DFT results

Within r2SCAN, Ge2Mg3Pt3Sb (I-4m2) is found to have a conventional cell volume (Z = 2) of 345.4 Å³.